DFT results

When Zn-substituted Ni₂In (1 of 8 In sites) is calculated with r²SCAN (remark: it fails the test of stability), the relative formation volume ΔVf/V_elements is -10.79 %, the heat of formation is -0.0481 eV/atom and the E(compound) − E(competing phases) is 0.1028 eV/atom.